First-principles data

γ-In2Se3 was studied in r2SCAN and r2SCAN+rVV10, where its max. EO coefficient rij equals 3.52 pm/V, its maximum electro-optic figure of merit n³r equals 61.1 pm/V and its max. EO figure of merit n³r/εr (εr parallel to the field) equals 3.22 pm/V.

SrCaMgAsP (Cmc21, orthorhombic) was studied in r2SCAN and r2SCAN+rVV10, where its max. EO coefficient rij equals 1.75 pm/V, its maximum electro-optic figure of merit n³r equals 35.6 pm/V and its max. EO figure of merit n³r/εr (εr parallel to the field) equals 2.35 pm/V.

K3Nb(O2)4 (I-42m) was studied in DFT-r2SCAN, where its max. EO coefficient rij equals 3.13 pm/V, its maximum electro-optic figure of merit n³r equals 13.6 pm/V and its max. EO figure of merit n³r/εr (εr parallel to the field) equals 0.78 pm/V.

LaGeSbO6 (P312, trigonal) was studied in DFT-r2SCAN, where its max. EO coefficient rij equals 0.52 pm/V, its maximum electro-optic figure of merit n³r equals 3.80 pm/V and its max. EO figure of merit n³r/εr (εr parallel to the field) equals 0.25 pm/V.

Within DFT-r2SCAN, Sr5CaAl2O8F2 (Fmm2) is found to have a max. EO coefficient rij of 0.72 pm/V, a maximum electro-optic figure of merit n³r of 4.09 pm/V and a max. EO figure of merit n³r/εr (εr parallel to the field) of 0.25 pm/V.

Within DFT-r2SCAN, Ca(OH)Cl (P63mc, hexagonal) is found to have a max. EO coefficient rij of 3.15 pm/V, a maximum electro-optic figure of merit n³r of 14.2 pm/V and a max. EO figure of merit n³r/εr (εr parallel to the field) of 2.30 pm/V.

Within DFT-r2SCAN, SrCaNF (R3m, rhombohedral) is found to have a max. EO coefficient rij of 6.97 pm/V, a maximum electro-optic figure of merit n³r of 68.5 pm/V and a max. EO figure of merit n³r/εr (εr parallel to the field) of 5.14 pm/V.

Na2MgSiO4 (Pc, monoclinic) was studied in DFT-r2SCAN, where its max. EO coefficient rij equals 1.23 pm/V, its maximum electro-optic figure of merit n³r equals 4.63 pm/V and its max. EO figure of merit n³r/εr (εr parallel to the field) equals 0.80 pm/V.

Within DFT-r2SCAN, wurtzite BeS (P63mc) is found to have a max. EO coefficient rij of 0.46 pm/V, a maximum electro-optic figure of merit n³r of 5.11 pm/V and a max. EO figure of merit n³r/εr (εr parallel to the field) of 0.70 pm/V.

Within DFT-r2SCAN, cubic BaZrO3 (Pm-3m) is found to have a max. EO coefficient rij of 0.00 pm/V, a maximum electro-optic figure of merit n³r of 0.00 pm/V and a max. EO figure of merit n³r/εr (εr parallel to the field) of 0.00 pm/V.

YHfF7 (P21, monoclinic) was studied in DFT-r2SCAN, where its max. EO coefficient rij equals 0.50 pm/V, its maximum electro-optic figure of merit n³r equals 1.61 pm/V and its max. EO figure of merit n³r/εr (εr parallel to the field) equals 0.21 pm/V.

Within DFT-r2SCAN, Ca2InGaO5 (Cmc21, orthorhombic) is found to have a max. EO coefficient rij of 1.90 pm/V, a maximum electro-optic figure of merit n³r of 13.4 pm/V and a max. EO figure of merit n³r/εr (εr parallel to the field) of 1.18 pm/V.